{"formula": "cadmium oxide", "sg": "R3m, #160", "xc": "SCAN+rVV10", "unit cell volume (hexagonal axes, Z = 9) [Å³]": 292.8}
{"formula": "Ba2HfZrO6", "sg": "P4/mmm, #123", "xc": "DFT (PBE)", "conventional cell volume (10 atoms) [Å³]": 150.0}
{"formula": "NaLiNb2O6", "sg": "R3, #146", "xc": "optB88-vdW", "volume of the unit cell (hexagonal axes, 30 atoms) [Å³]": 351.6, "volume per atom [Å³]": 11.72}
{"formula": "NbRh", "sg": "Pmma, #51", "xc": "SOGGA", "cell volume [Å³]": 182.2, "number of atoms in the cell": 12, "volume per atom [Å³]": 15.19}
{"formula": "PdAu3Zn4", "sg": "Im-3m, #229", "xc": "DFT (r2SCAN)", "conventional cell volume [Å³]": 242.9, "number of atoms in the cell": 16}
{"formula": "CrPd2Ag", "sg": "P4/mmm", "xc": "DFT (PBEsol)", "conventional cell volume (Z = 1) [Å³]": 59.13, "volume per atom [Å³]": 14.78}
{"formula": "Na3AsS4", "sg": "I-43m", "xc": "hybrid DFT (HSE06)", "volume of the conventional unit cell [Å³]": 355.7, "number of atoms in the cell": 16}
{"formula": "Pt5Zn", "sg": "P4/mmm, #123", "xc": "PET-OMat-S (machine-learned potential)", "unit-cell volume (6 atoms) [Å³]": 91.62}
{"formula": "TiWN2", "sg": "Pmmn, #59", "xc": "DFT (r2SCAN)", "unit cell volume [Å³]": 77.80, "number of atoms in the cell": 8}
{"formula": "MnPd2Pt", "sg": "P4/mmm, #123", "xc": "DFT (r2SCAN)", "volume of the unit cell [Å³]": 59.45, "number of formula units Z": 1, "volume per atom [Å³]": 14.86}
{"formula": "Co6HfZr2Si6", "sg": "C2/m", "xc": "SevenNet-l3i5 (machine-learned potential)", "unit cell volume (Z = 2) [Å³]": 405.4}
{"formula": "SrZrO3", "sg": "Pnma", "xc": "MACE-MPA-0 (machine-learned potential)", "unit cell volume [Å³]": 287.3, "number of formula units Z": 4}